DFT results

Sr2Ag2SeTeF2 [Cm]
functional: OFR2
remark: doubtful: it includes the strain energy of another functional's geometry
energy relative to the P4mm ordering: 3.069 meV atom⁻¹